{"compound": "C12H16F6O6", "space_group": "#18", "method": "r2SCAN+rVV10", "shortest H–O bond length [Å]": 0.98, "shortest C–H bond length [Å]": 1.09, "shortest C–O bond length [Å]": 1.21, "shortest C–F bond length [Å]": 1.34}
{"compound": "CaPdSn", "space_group": "#189", "method": "r²SCAN", "shortest Pd–Sn bond length [Å]": 2.82, "shortest Ca–Pd bond length [Å]": 3.03}
{"compound": "Tl3Cr2ZrSe6", "space_group": "#12", "method": "r2SCAN+rVV10", "shortest Cr–Se bond length [Å]": 2.58, "shortest Zr–Se bond length [Å]": 2.69, "shortest Tl–Se bond length [Å]": 3.27}
{"compound": "ZrPd5As", "space_group": "#123", "method": "r²SCAN", "shortest Pd–As bond length [Å]": 2.53, "dNN(Pd–Pd) [Å]": 2.83, "shortest Zr–Pd bond length [Å]": 2.83}
{"compound": "Y3Pt", "space_group": "#62", "method": "r²SCAN", "shortest Y–Pt bond length [Å]": 2.79}
{"compound": "Li2YNpO6", "space_group": "R-3", "method": "r²SCAN", "shortest Li–O bond length [Å]": 1.97, "shortest Np–O bond length [Å]": 2.01, "shortest Y–O bond length [Å]": 2.27}
{"compound": "BiSnF7", "space_group": "#14", "method": "r²SCAN", "shortest Sn–F bond length [Å]": 1.96, "shortest Bi–F bond length [Å]": 2.23}
{"compound": "CrZn3", "space_group": "#139", "method": "r²SCAN", "dNN(Zn–Zn) [Å]": 2.66, "shortest Cr–Zn bond length [Å]": 2.68}